DFT results

- sodium barium strontium phosphide (Na₃Ba₂SrP₃) in Amm2: GGA-PBEsol cell volume 477.9 Å³, number of atoms in the cell 18
- Co-Fe-Pt-Ni compound CoFePt₂Ni₄ in Pmmm: LDA unit cell volume 91.84 Å³, number of formula units Z 1